Computed values

| crystal | symmetry | theory | volume of the unit cell [Å³] | number of atoms in the cell | volume per atom [Å³] |
|---|---|---|---|---|---|
| cadmium orthostannate (Cd2SnO4) | Fddd | r2SCAN meta-GGA | 817.9 | 56 | 14.61 |